Simulation summary

According to rigid-ion Morse (force field), ZrTiO4 (space group Pnc2) has a conventional cell volume of 138.6 Å³ and a number of atoms in the cell of 12. At the DFT-PBEsol level, orthorhombic perovskite CaHfO3 shows a volume of the conventional unit cell of 251.2 Å³ and a number of formula units Z of 4. According to DFT-r2SCAN, ScTi2AlO6 (space group R3) has a cell volume (hexagonal axes) of 310.6 Å³ and a number of formula units Z of 3. At the DFT-r2SCAN level, YOS (space group Cmce) shows a unit-cell volume (24 atoms) of 398.2 Å³ and a volume per atom of 16.59 Å³. At the GFN1-xTB (tight binding) level, Ti4CN3 (space group Cmmm) shows a conventional cell volume (16 atoms) of 149.7 Å³ and a volume per atom of 9.354 Å³. At the MACE-MPA-0 (machine-learned potential) level, PbSn4S5 (space group I4/mmm) shows a unit cell volume of 510.9 Å³ and a number of atoms in the cell of 20. According to vdW-DF-cx, Au2HfAl (space group Fm-3m) has a unit cell volume of 280.6 Å³ and a number of formula units Z of 4. At the PET-MAD-S 1.6 (machine-learned potential) level, Cs2Ag2ZnHgSe4 (space group C222) shows a unit-cell volume of 568.3 Å³ and a number of atoms in the cell of 20. According to DFT-r2SCAN, BaPdAg2In4 (space group R-3m) has a unit cell volume (hexagonal axes, Z = 3) of 591.3 Å³. At the DFT-PBEsol level, SrCuSeF (space group P4/nmm) shows a volume of the conventional unit cell of 140.5 Å³, a number of formula units Z of 2 and a volume per atom of 17.56 Å³. At the DFT-r2SCAN level, TiCu4Al3 (space group P4/mmm) shows a cell volume V (Z = 1) of 105.5 Å³. According to PET-MAD-S 1.6 (machine-learned potential), Ti2As (space group Pnma) has a unit cell volume (12 atoms) of 192.3 Å³.